DFT results

monoclinic Hf1 Ni3 P4 Pd1 Zr2 in Pm by PBEsol+DMFT → Sommerfeld coefficient γ 5.49 mJ/(mol K²)